Calculated properties

Rh2B [Pnnm]; HSE06 hybrid DFT; unit cell volume (Z = 2): 70.25 Å³